DFT results

Within r2SCAN+rVV10 with HSE06 band edges, Se substituting for P (SeP) in orthorhombic BaP4Te2 in Pnma (crystallographic site 4c, frac. coords. [0.1, 0.25, 0.67]) (remark: further charges may be stable) is found to have a zero-phonon line for hole capture in charge state -1 of 0.93 eV, a lattice relaxation energy for hole capture by the -1 charge state of 0.33 eV, a mean phonon energy ħω for hole capture at q = -1 of 16 meV, a lower bound on the Huang–Rhys factor S for hole capture in charge state -1 of 21.4, a classical activation energy for non-radiative capture of a hole by the defect with charge -1 of 0.27 eV and an emission peak energy for radiative hole capture in charge state -1 of 0.60 eV. Within r2SCAN+rVV10 with HSE06 band edges, a Sb-on-In antisite defect (SbIn) in orthorhombic InSbS3 in Pnma (remark: further charges may be stable) is found to have a ZPL energy for electron capture by the +1 charge state of 1.18 eV, an E_rel (e⁻ capture at q = +1) of 0.38 eV, an average phonon energy for electron capture in charge state +1 of 32 meV, a lower bound to the Huang-Rhys S factor for electron capture at a centre in charge state +1 of 12.1, a classical barrier for nonradiative electron capture in the +1 charge state of 0.41 eV and a PL peak position for radiative electron capture by the +1 charge state of 0.80 eV. F substituting for Se (FSe) in antimonselite (Sb2Se3) (crystallographic site 4c, frac. coords. [0.24, 0.25, 0.23]) was studied in r2SCAN+rVV10 with HSE06 band edges (remark: The perfect crystal gains by a distortion that a defect or a carrier set off in another calculation, so it is probably unstable at 0 K, and these numbers are for the undistorted form), where its ZPL energy for electron capture by the 0 charge state equals 0.54 eV and its E_rel (e⁻ capture at q = 0) equals 0.79 eV. A Rb vacancy defect (VRb) in hexagonal Rb2S2 in P-62m (on the 3g position, fractional coordinates 0.64, 0, 0.5) was studied in r2SCAN+rVV10 with HSE06 band edges (remark: further charges may be stable), where its ZPL energy for electron capture by the 0 charge state equals 1.26 eV, its E_rel (e⁻ capture at q = 0) equals 0.54 eV, its average phonon energy for electron capture in charge state 0 equals 47 meV, its lower bound to the Huang-Rhys S factor for electron capture at a centre in charge state 0 equals 11.5, its classical barrier for nonradiative electron capture in the 0 charge state equals 0.23 eV and its PL peak position for radiative electron capture by the 0 charge state equals 0.71 eV. Within r2SCAN with HSE06 band edges, Al vacancy in BaAl(BO3)F2 in P-62c is found to have a ZPL energy for electron capture by the -2 charge state of 4.89 eV, an E_rel (e⁻ capture at q = -2) of 1.33 eV, an average phonon energy for electron capture in charge state -2 of 86 meV, a PL peak position for radiative electron capture by the -2 charge state of 3.56 eV and an emission linewidth at 300 K for electron capture by the -2 charge state of 0.83 eV. Within r2SCAN+rVV10 with HSE06 band edges, an O vacancy defect (VO) in orthorhombic Ba2OSe in Pmn21 (remark: further charges may be stable) is found to have a ZPL energy for electron capture by the +2 charge state of 1.66 eV, an E_rel (e⁻ capture at q = +2) of 0.54 eV, an average phonon energy for electron capture in charge state +2 of 21 meV, a lower bound to the Huang-Rhys S factor for electron capture at a centre in charge state +2 of 26.4 and a PL peak position for radiative electron capture by the +2 charge state of 1.12 eV. Within r2SCAN with HSE06 band edges, Al substituting for Sn (AlSn) in orthorhombic Sn7TiO16 in Immm (on the 4i (0, 0, 0.25) site) is found to have a ZPL energy for electron capture by the 0 charge state of 2.61 eV, an E_rel (e⁻ capture at q = 0) of 1.00 eV, an average phonon energy for electron capture in charge state 0 of 61 meV, a lower bound to the Huang-Rhys S factor for electron capture at a centre in charge state 0 of 16.5, a classical barrier for nonradiative electron capture in the 0 charge state of 0.64 eV and a PL peak position for radiative electron capture by the 0 charge state of 1.60 eV. F substituting for O (FO) in orthorhombic ZrSr2O4 in Pbam (on the 4g position, fractional coordinates 0.21, 0.05, 0) was studied in r2SCAN with HSE06 band edges (remark: further charges may be stable), where its zero-phonon line for hole capture in charge state 0 equals 4.53 eV, its lattice relaxation energy for hole capture by the 0 charge state equals 1.16 eV, its mean phonon energy ħω for hole capture at q = 0 equals 59 meV, its lower bound on the Huang–Rhys factor S for hole capture in charge state 0 equals 19.7, its classical activation energy for non-radiative capture of a hole by the defect with charge 0 equals 2.46 eV and its emission peak energy for radiative hole capture in charge state 0 equals 3.37 eV. Within HSE06, I at a substitutional site (IC) in diamond (C) is found to have a ZPL energy for electron capture by the +2 charge state of 3.35 eV, an E_rel (e⁻ capture at q = +2) of 0.41 eV, an average phonon energy for electron capture in charge state +2 of 96 meV, a lower bound to the Huang-Rhys S factor for electron capture at a centre in charge state +2 of 4.2, a classical barrier for nonradiative electron capture in the +2 charge state of 5.27 eV and a PL peak position for radiative electron capture by the +2 charge state of 2.94 eV. N substituting for S (NS) in monoclinic CdMg5S6 in C2/m (8j site at (0.24, 0.17, 0.25)) was studied in r2SCAN with HSE06 band edges, where its ZPL energy for electron capture by the 0 charge state equals 2.59 eV, its E_rel (e⁻ capture at q = 0) equals 0.80 eV, its average phonon energy for electron capture in charge state 0 equals 33 meV, its lower bound to the Huang-Rhys S factor for electron capture at a centre in charge state 0 equals 24.3, its classical barrier for nonradiative electron capture in the 0 charge state equals 0.99 eV and its PL peak position for radiative electron capture by the 0 charge state equals 1.78 eV. A Cl vacancy defect (VCl) in monoclinic PtBaCl6 in C2/c (8f site, fractional coordinates 0.02, 0.19, 0.95) was studied in r2SCAN+rVV10 with HSE06 band edges, where its ZPL energy for electron capture by the +1 charge state equals 2.00 eV, its E_rel (e⁻ capture at q = +1) equals 0.73 eV, its average phonon energy for electron capture in charge state +1 equals 28 meV, its lower bound to the Huang-Rhys S factor for electron capture at a centre in charge state +1 equals 26.3, its classical barrier for nonradiative electron capture in the +1 charge state equals 0.55 eV and its PL peak position for radiative electron capture by the +1 charge state equals 1.27 eV. Pb substituting for Bi (PbBi) in triclinic Bi2S6O21 in P-1 (on the 2i (0.08, 0.09, 0.26) site) was studied in r2SCAN with HSE06 band edges (remark: further charges may be stable), where its ZPL energy for electron capture by the 0 charge state equals 4.14 eV, its E_rel (e⁻ capture at q = 0) equals 1.58 eV, its average phonon energy for electron capture in charge state 0 equals 79 meV, its classical barrier for nonradiative electron capture in the 0 charge state equals 1.04 eV, its PL peak position for radiative electron capture by the 0 charge state equals 2.56 eV and its emission linewidth at 300 K for electron capture by the 0 charge state equals 0.87 eV.